DFT results

ZrCoZn (space group Cmcm, #63), +1.6% [001] uniaxial strain by HISS -> density of states within about 0.2 eV of the Fermi level 0.396 states/eV per atom, energy relative to the unstrained cell 2.116 meV/atom, uniaxial stress, positive in tension 2.738 GPa
ZrW$_2$MoN$_2$ (space group P4mm, #99) by r2SCAN -> density of states within about 0.2 eV of the Fermi level 0.626 states/eV per atom